Simulation summary

1. Ta₁₂Sb₃Se₂ (space group Cmmm): r2SCAN volume of the unit cell (Z = 2) 709.2 Å³, volume per atom 20.86 Å³
2. CeSnOSe2 (space group P4/nmm): r²SCAN+rVV10 cell volume V 224.7 Å³, number of atoms in the cell 10
3. Ti₂MoCrB₈ (space group R3m): r2SCAN cell volume V (hexagonal axes) 306.7 Å³, number of formula units Z 3
4. PbHfN₂ (space group P3m1): PBE+D3(BJ) cell volume 77.57 Å³, number of atoms in the cell 4
5. SrZnO₂ (space group P3₁21): r2SCAN unit cell volume 182.1 Å³, number of atoms in the cell 12
6. Au₂InSi₃ (space group P4̄m2): r2SCAN unit cell volume (Z = 1) 117.3 Å³
7. hcp Nb (space group P6₃/mmc): mBEEF conventional cell volume (2 atoms) 36.22 Å³
8. WIrO₄ (space group P2₁/c): PBE volume of the conventional unit cell 135.6 Å³, number of atoms in the cell 12